Calculated properties

| formula | space group | theory | ρλ product along the least favorable axis [×10⁻¹⁶ Ω m²] |
|---|---|---|---|
| rhombohedral P1 Pt6 Si1 Sr2 | R-3m | r2SCAN | 46.5 |